Calculated properties

With r2SCAN with HSE06 band edges, we obtain for Cl at the O position (Cl_O) in monoclinic Ti3O3N2 in Cm (2a site at x = 0.91, y = 0, z = 0.56, in equilibrium with the competing phases the host would decompose into) (remark: further charges may be stable) a formation energy in the 0 charge state with the Fermi level at the valence band maximum of 2.58 eV. Calculations on Sn at the Sb position (Sn_Sb) in orthorhombic PtSiSb in Pbca (growth conditions most conducive to defect formation) with r2SCAN with HSE06 band edges yield a formation energy in the 0 charge state with the Fermi level at the valence band maximum of 0.41 eV and a formation energy in the -1 charge state with the Fermi level at the valence band maximum of 0.41 eV. Calculations on In on the Ag site (In_Ag) in tetragonal Ag2InGaSe4 in I-4 (2a site at x = 0, y = 0, z = 0, growth conditions giving the lowest defect formation energy) with r2SCAN+rVV10 with HSE06 band edges (remark: further charges may be stable) yield a formation energy in the +2 charge state with the Fermi level at the valence band maximum of -0.75 eV, a formation energy in the +1 charge state with the Fermi level at the valence band maximum of 0.39 eV and a formation energy in the 0 charge state with the Fermi level at the valence band maximum of 1.56 eV. Calculations on Se on the S site (Se_S) in monoclinic W2SeS3 in Pm (1a site at x = 0.5, y = 0, z = 0.76, growth conditions giving the lowest defect formation energy) with r2SCAN+rVV10 with HSE06 band edges yield a formation energy in the 0 charge state with the Fermi level at the valence band maximum of 0.03 eV. Calculations on a vacancy on the Sb sublattice (V_Sb) in monoclinic FeSbS in P21/c (growth conditions most conducive to defect formation) with r2SCAN with HSE06 band edges (remark: further charges may be stable) yield a formation energy in the +2 charge state with the Fermi level at the valence band maximum of 0.85 eV, a formation energy in the 0 charge state with the Fermi level at the valence band maximum of 1.90 eV, a formation energy in the -1 charge state with the Fermi level at the valence band maximum of 2.55 eV, a formation energy in the -2 charge state with the Fermi level at the valence band maximum of 3.43 eV and a formation energy in the -3 charge state with the Fermi level at the valence band maximum of 4.75 eV. With r2SCAN+rVV10 with HSE06 band edges, we obtain for Br on Se's site in β-GaSe in P63/mmc (in the growth that favours it most) a formation energy in the +1 charge state with the Fermi level at the valence band maximum of 0.13 eV, a formation energy in the 0 charge state with the Fermi level at the valence band maximum of 1.37 eV and a formation energy in the -1 charge state with the Fermi level at the valence band maximum of 2.69 eV. With r2SCAN with HSE06 band edges, we obtain for Cl on F's site in AlF3 in P4/nmm (site 8j at 0.12 0.12 0.09, in the growth that favours it most) a formation energy in the +2 charge state with the Fermi level at the valence band maximum of -1.78 eV and a formation energy in the +1 charge state with the Fermi level at the valence band maximum of -1.57 eV. With r2SCAN+rVV10 with HSE06 band edges, we obtain for Al on the Ga site (Al_Ga) in rhombohedral Ga4AlSb5 in R3m (3a site at x = 0, y = 0, z = 0.2, growth conditions giving the lowest defect formation energy) a formation energy in the 0 charge state with the Fermi level at the valence band maximum of 0.03 eV. Calculations on Mg on Al's site in ZnAl2Se4 in I-4 (site 2b at 0 0 0.5, in the growth that favours it most) with r2SCAN with HSE06 band edges (remark: further charges may be stable) yield a formation energy in the +1 charge state with the Fermi level at the valence band maximum of 1.56 eV, a formation energy in the 0 charge state with the Fermi level at the valence band maximum of 1.11 eV and a formation energy in the -1 charge state with the Fermi level at the valence band maximum of 1.90 eV. Calculations on Sc on the Sr site (Sc_Sr) in triclinic SrSc2(SeO3)4 in P-1 (growth conditions most conducive to defect formation) with r2SCAN with HSE06 band edges yield a formation energy in the +1 charge state with the Fermi level at the valence band maximum of -0.52 eV, a formation energy in the 0 charge state with the Fermi level at the valence band maximum of 2.93 eV and a formation energy in the -1 charge state with the Fermi level at the valence band maximum of 5.75 eV. Calculations on Mg at the Ga position (Mg_Ga) in α-Ga2O3 in R-3c (growth conditions most conducive to defect formation) with r2SCAN with HSE06 band edges yield a formation energy in the +1 charge state with the Fermi level at the valence band maximum of 1.75 eV, a formation energy in the 0 charge state with the Fermi level at the valence band maximum of 2.21 eV and a formation energy in the -1 charge state with the Fermi level at the valence band maximum of 3.23 eV. With r2SCAN with HSE06 band edges, we obtain for H in an interstitial position (H_i) in tetragonal BaMgAsF in P4/nmm (growth conditions most conducive to defect formation) a formation energy in the +1 charge state with the Fermi level at the valence band maximum of 0.47 eV and a formation energy in the -1 charge state with the Fermi level at the valence band maximum of 2.97 eV.